Simulation summary

r²SCAN run on HfMg4N4 [No. 10] finished: net magnetic moment μ = 0.00 μB/atom
HSE06 run on DyTlSe2 [No. 166] finished: volume = 29.1 Å³/atom